First-principles data

BaYAgSe₂S (Cmcm, no. 63), (001) surface plane, top layer a half-occupied layer of BaAgS, then Se | r²SCAN+rVV10 | outward relaxation of surface Ba atoms relative to the slab center: -0.43 Å | outward relaxation of surface S atoms relative to the slab center: 0.05 Å | outward relaxation of surface Ag atoms relative to the slab center: -0.13 Å
Sc₅GeSe₅ (C2/m, no. 12), (010) surface plane, top layer Sc₅GeSe₅, then Sc₅GeSe₅ | r2SCAN | outward relaxation of surface Sc atoms relative to the slab center: -0.16 Å | outward relaxation of surface Ge atoms relative to the slab center: 0.09 Å
LaPtGa (Pnma, no. 62), (001) surface plane, top layer Ga, then Pt | r2SCAN | outward relaxation of surface Ga atoms relative to the slab center: -0.06 Å
YAlGe (Cmcm, no. 63), (010) surface plane, top layer Y, then Ge | r2SCAN | outward relaxation of surface Y atoms relative to the slab center: -0.24 Å
Sr₂Ca(BO₃)₂ (C2/m, no. 12), (20-1) surface plane, top layer O, then B | r2SCAN | outward relaxation of surface O atoms relative to the slab center: -0.90 Å
Ta₆S (P-1, no. 2), (01-1) surface plane, top layer Ta, then Ta and TaS | r2SCAN | outward relaxation of surface Ta atoms relative to the slab center: -0.29 Å
Ca₂Pd₃Al (R-3m, no. 166), (0001) surface plane, top layer a half-occupied layer of Al, then Ca | r2SCAN | outward relaxation of surface Al atoms relative to the slab center: -0.29 Å
RbCrV₂O₇ (P2/c, no. 13), (100) surface plane, top layer a half-occupied layer of Rb, then O | r²SCAN+U | outward relaxation of surface Rb atoms relative to the slab center: -0.40 Å
ThBi2 (P4/nmm), (100) surface, ending in ThBi2 over ThBi2 | r²SCAN+rVV10 | outward relaxation of surface Th atoms relative to the slab center: -0.36 Å | outward relaxation of surface Bi atoms relative to the slab center: 0.14 Å
ScAg₂Al (Fm-3m, no. 225), (110) surface plane, top layer ScAg₂Al, then ScAg₂Al | r2SCAN | outward relaxation of surface Sc atoms relative to the slab center: 0.08 Å | outward relaxation of surface Al atoms relative to the slab center: -0.15 Å | outward relaxation of surface Ag atoms relative to the slab center: -0.01 Å
Hf3O3N2 (Cmcm), (110) surface, ending in 2 N over O | r2SCAN | outward relaxation of surface N atoms relative to the slab center: -0.04 Å
HfMnGe (P-62m), (10-10) surface, ending in Hf over Ge | r2SCAN | outward relaxation of surface Hf atoms relative to the slab center: -0.20 Å
ThGeO4 (I41/a), (101) surface, ending in O over Ge | r2SCAN | outward relaxation of surface O atoms relative to the slab center: 0.04 Å
krieselite (Al₂GeO₄F₂), (010) surface plane, top layer F, then AlO | r2SCAN | outward relaxation of surface F atoms relative to the slab center: 0.87 Å
fluorite-type AuIn₂, (110) surface plane, top layer AuIn₂, then AuIn₂ | r2SCAN | outward relaxation of surface Au atoms relative to the slab center: -0.08 Å | outward relaxation of surface In atoms relative to the slab center: 0.13 Å
Mg (I4/mmm), (100) surface, ending in half a plane of Mg over Mg | r2SCAN | outward relaxation of surface Mg atoms relative to the slab center: -0.21 Å
RuIr₂ (P-3m1, no. 164), (0001) surface plane, top layer Ir, then Ru | r2SCAN | outward relaxation of surface Ir atoms relative to the slab center: -0.04 Å
Li₆Nb₂O₇ (P-1, no. 2), (1-20) surface plane, top layer Li, then Li₄Nb₂O₇ | r2SCAN | outward relaxation of surface Li atoms relative to the slab center: 0.08 Å
delta-U₂Ti, (10-10) surface plane, top layer U, then Ti | r2SCAN | outward relaxation of surface U atoms relative to the slab center: -0.20 Å
YbMo₆Se₈ (R-3, no. 148), (10-11) surface plane, top layer a half-occupied layer of Yb, then Se | r2SCAN | outward relaxation of surface Yb atoms relative to the slab center: -1.76 Å
GdZnTl (P63/mmc), (10-12) surface, ending in ZnTl over 2 Gd | r2SCAN | outward relaxation of surface Tl atoms relative to the slab center: -0.06 Å | outward relaxation of surface Zn atoms relative to the slab center: -0.34 Å
zircon-type NbBO₄, (112) surface plane, top layer O, then O and NbB | r2SCAN | outward relaxation of surface O atoms relative to the slab center: -0.04 Å
Ca₅MoN₅ (Pbcm, no. 57), (010) surface plane, top layer N, then N and 2 Ca | r2SCAN | outward relaxation of surface N atoms relative to the slab center: -0.17 Å
Ba₂TiAs₃ (Cmcm, no. 63), (110) surface plane, top layer Ba, then As | r²SCAN+rVV10 | outward relaxation of surface Ba atoms relative to the slab center: -0.17 Å